Computed values

| Formula | Space group | Case | Functional | Remark | Result | experimental value |
|---|---|---|---|---|---|---|
| mottramite (lead copper vanadate hydroxide) | - | - | DFT-r2SCAN | - | energy above the convex hull 0.0 meV/atom; cohesion energy 4.81 eV per atom; ρ_calc 6.22 g/cc; E_form (SOC) -1.667 eV per atom | density 5.9 g/cm³ (mottramite) |
| TiMn2Ge | #225 | - | DFT-r2SCAN | - | max. atomic moment 3.16 Bohr magnetons; J_s 1.00 T; abs(P(E_F)) 15 % | - |
| Cs2LiGaP2 | Ibam | - | r2SCAN+rVV10 | - | energy above the convex hull 0.0 meV/atom; cohesion energy 2.90 eV per atom; ρ_calc 4.19 g/cc | - |
| interface between Pt3Sn (111) and ZnO (10−10) | - | - | r2SCAN+rVV10 with HSE06 band edges | - | Φ_Bn 0.55 eV | - |
| Ti2CdTe4 | #227 | - | DFT-r2SCAN | - | ρ_calc 5.70 g/cc; decomposition energy (negative if stable) 50 meV/atom; cohesion energy 3.51 eV per atom; density of states at the Fermi energy 0.34 per eV per atom | - |
| P21/c XeF4(100) on R-3m MgCN2(11-20) | - | - | r2SCAN+rVV10 | - | work of separation (WoS) 1.12 J/m²; d_min (film–substrate) 1.85 Å; interface dipole potential 2.23 eV | - |
| Cu2PtTi | #139 | - | DFT-r2SCAN | - | net magnetic moment μ 0.0 μB per atom | - |
| AlCdSrF7 | #62 | - | r2SCAN+rVV10 | - | ρ_calc 4.52 g/cc; decomposition energy (negative if stable) 22 meV/atom; cohesion energy 4.93 eV per atom | - |
| Nb4Sr3O12 | #204 | - | DFT-r2SCAN | - | intraband plasma frequency 3.69 eV; root-mean-square Fermi velocity 5.96 ×10⁵ m/s; λ × ρ_0 21.6 ×10⁻¹⁶ Ω m² | - |
| CuBa2O2F2 | #139 | under 8 GPa | PBEsol+DMFT | doubtful: the run may have ended in a false, metastable or unconverged electronic or spin state | largest persistent d-electron local moment in the paramagnet 0.581 Bohr magnetons; largest instantaneous d-electron local moment 0.872 Bohr magnetons; mass enhancement factor 6.486 | - |
| GaMgTlCl6 | #149 | lattice parameters set to TlMgInCl6 values | DFT-PBEsol | - | wavenumber of the lowest-lying optical phonon at the Brillouin zone centre (negative if imaginary) 31.54 cm⁻¹; ε_∞ (isotropic average) 3.231; orientationally averaged refractive index in the long-wavelength limit 1.797; n_e − n_o -0.010 | - |
| Sn2Ni2TiMg | #160 | - | DFT-r2SCAN | - | calculated E_gap with SO coupling 0.00 eV | - |